Simulation summary

## orthorhombic Al<sub>2</sub>Be<sub>11</sub>Pd<sub>13</sub> (No. 65)
r2SCAN meta-GGA results
magnetic moment: 0.00 μB/formula unit

## triclinic Sc<sub>2</sub>LiI<sub>6</sub> (No. 2)
r2SCAN+rVV10 results
magnetic moment: 0.00 μB/formula unit

## Rb3BAs2 (C2/c)
HSE06 hybrid DFT results
magnetic moment: 0.00 μB/formula unit

## cubic Al<sub>4</sub>CuCo<sub>3</sub> (No. 229)
r2SCAN meta-GGA results
remark: the magnetic order is undecided
magnetic moment: 2.01 μB/formula unit

## monoclinic ZnCa<sub>5</sub>O<sub>6</sub> (No. 12)
r2SCAN meta-GGA results
magnetic moment: 0.00 μB/formula unit

## orthorhombic Hg<sub>2</sub>MgSe<sub>3</sub> (No. 44)
r2SCAN+U results
magnetic moment: 0.00 μB/formula unit

## cubic TcMnSr<sub>2</sub>O<sub>6</sub> (No. 225)
r2SCAN meta-GGA results
magnetic moment: 0.07 μB/formula unit

## SrTiO3 (C2/m)
r2SCANh results
magnetic moment: 0.00 μB/formula unit

## tetragonal Al<sub>4</sub>Fe<sub>3</sub>Ru (No. 123)
PBEsol+SOC results
remark: other calculations of this phase find no net moment
magnetic moment: 2.31 μB/formula unit

## monoclinic Zn<sub>12</sub>Mg<sub>3</sub>GeF<sub>32</sub> (No. 5)
r2SCAN+rVV10 results
magnetic moment: 0.00 μB/formula unit

## orthorhombic MgSrBaP<sub>2</sub> (No. 36)
r2SCAN+rVV10 results
magnetic moment: 0.00 μB/formula unit

## trigonal Os<sub>2</sub>FeO<sub>8</sub> (No. 147)
r2SCAN+rVV10 results
magnetic moment: 2.00 μB/formula unit